Compound, Symmetry, Method, Result
VCoAs, Pnma, PET-OMat-S (machine-learned potential), conventional cell volume (Z = 4) 153.8 Å³; volume per atom 12.82 Å³
Ni2PdSi4, Cm, MACE-MPA-0 (machine-learned potential), volume of the conventional unit cell 195.9 Å³; number of formula units Z 2